First-principles data

La8Ru3Ir (Cm), 193Ir Mössbauer spectrum by r2SCAN → Ir IS vs. Ir metal 3.51 mm/s
AgIrS2 (P6_3/mmc), 193Ir Mössbauer spectrum by r2SCAN → Ir IS vs. Ir metal -0.47 mm/s
iridium pentafluoride (C2/c), 193Ir Mössbauer spectrum by r2SCAN+rVV10 → Ir IS vs. Ir metal -0.75 mm/s
Ti6IrGa3 (P2_1/m), 193Ir Mössbauer spectrum by r2SCAN → Ir IS vs. Ir metal 1.76 mm/s
HfRhIrZn (F-43m), 193Ir Mössbauer spectrum by r2SCAN → Ir IS vs. Ir metal 0.09 mm/s, electric quadrupole splitting at the iridium nucleus 0.00 mm/s
SrIrAs2 (R-3m), 193Ir Mössbauer spectrum by r2SCAN → Ir IS vs. Ir metal -0.49 mm/s
Sc2Fe3Ir (P6_3/mmc), 193Ir Mössbauer spectrum by r2SCAN → Ir IS vs. Ir metal 1.74 mm/s
Ba2IrCu (Amm2), 193Ir Mössbauer spectrum by r2SCAN → Ir IS vs. Ir metal 1.74 mm/s
Y2ZrIr2 (Immm), 193Ir Mössbauer spectrum by r2SCAN → Ir IS vs. Ir metal 2.15 mm/s
Ba8IrPt2In (P2/m), 193Ir Mössbauer spectrum by r2SCAN → Ir IS vs. Ir metal 3.06 mm/s
LaIr2B2N (I4/mmm), 193Ir Mössbauer spectrum by r2SCAN → Ir IS vs. Ir metal 0.61 mm/s
EuIrAl4Si2 (P4/mmm), 193Ir Mössbauer spectrum by r2SCAN → Ir IS vs. Ir metal 1.15 mm/s
MnIrZn2 (I4/mmm), 193Ir Mössbauer spectrum by r2SCAN → Ir IS vs. Ir metal -0.11 mm/s
Sr2IrZn3Ge4 (P-4m2), 193Ir Mössbauer spectrum by r2SCAN → Ir IS vs. Ir metal -0.39 mm/s
Ni3IrGa2 (P2/m), 193Ir Mössbauer spectrum by r2SCAN → Ir IS vs. Ir metal 0.19 mm/s
Li7IrO6 (R3), 193Ir Mössbauer spectrum by r2SCAN → Ir IS vs. Ir metal -0.03 mm/s
BaRhIrCu (R3m), 193Ir Mössbauer spectrum by r2SCAN → Ir IS vs. Ir metal 1.44 mm/s
La2Ni3IrGa4 (P-4m2), 193Ir Mössbauer spectrum by r2SCAN → Ir IS vs. Ir metal 0.46 mm/s
Fe2IrI8 (Cm), 193Ir Mössbauer spectrum by r2SCAN+rVV10 → Ir IS vs. Ir metal -1.73 mm/s
MgIrPdIn (F-43m), 193Ir Mössbauer spectrum by r2SCAN → Ir IS vs. Ir metal -0.71 mm/s, electric quadrupole splitting at the iridium nucleus 0.00 mm/s
CaLaIr4 (F-43m), 193Ir Mössbauer spectrum by r2SCAN → Ir IS vs. Ir metal 1.19 mm/s
CaScZrIr2 (I-4m2), 193Ir Mössbauer spectrum by r2SCAN → Ir IS vs. Ir metal 2.70 mm/s
SrIrGa2 (Pmmn), 193Ir Mössbauer spectrum by r2SCAN → Ir IS vs. Ir metal 0.41 mm/s
La4IrNSe2 (P2/m), 193Ir Mössbauer spectrum by r2SCAN+rVV10 → Ir IS vs. Ir metal 4.07 mm/s